Calculated properties

## C$_{20}$H$_{14}$N$_2$O$_8$ (P$\bar{1}$)
SevenNet-l3i5+D3(BJ) (machine-learned potential) results
unit cell volume (Z = 1): 418.8 Å³
volume per atom: 9.518 Å³

## cubic strontium magnesium tungstate
PET-OMat-S+D3(BJ) (machine-learned potential) results
unit cell volume (Z = 4): 505.6 Å³
volume per atom: 12.64 Å³

## copper molybdate (C2/m)
r²SCAN results
unit-cell volume (Z = 4): 296.9 Å³

## IrNiCu2Ag3 (Cm)
HISS results
unit cell volume: 201.4 Å³
number of formula units Z: 2

## CaMgHf2N4 (R-3m)
r²SCAN results
volume of the conventional unit cell (hexagonal axes, 24 atoms): 290.2 Å³

## La$_2$AgAu$_4$Ga$_3$ (P$\bar{4}$m2)
r²SCAN results
conventional cell volume: 213.3 Å³
number of formula units Z: 1

## CuBeGaSe3 (C2221)
r²SCAN results
cell volume V: 485.0 Å³
number of formula units Z: 4

## Zn3SiSe2F6 (P-3m1)
SCAN+rVV10 results
unit cell volume (Z = 1): 191.9 Å³

## PbMn7O12 (Im-3)
r²SCAN results
conventional cell volume (40 atoms): 408.0 Å³
volume per atom: 10.20 Å³

## Mg$_5$RhPd$_5$Bi (Pmmm)
r²SCAN results
unit cell volume (24 atoms): 394.3 Å³
volume per atom: 16.43 Å³

## inverse spinel CuFe2O4 (Imma)
r²SCAN results
cell volume (Z = 4): 299.9 Å³

## HgAuCu$_4$Sb$_2$S$_8$ (Amm2)
GGA-PBEsol results
unit cell volume (Z = 2): 669.4 Å³
volume per atom: 20.92 Å³

## Ag$_2$CdSiSe$_4$ (Pmn2$_1$)
r²SCAN results
conventional cell volume (Z = 2): 410.6 Å³

## Co$_3$Pd$_2$Ni$_3$ (Pm)
EAM (force field) results
unit cell volume: 97.27 Å³
number of atoms in the cell: 8

## LiInP (P$\bar{3}$m1)
PET-MAD-S 1.6 (machine-learned potential) results
conventional cell volume (Z = 2): 125.8 Å³
volume per atom: 20.96 Å³

## CsCu$_2$Se$_2$ (I4/m)
r²SCAN results
unit cell volume (40 atoms): 1039 Å³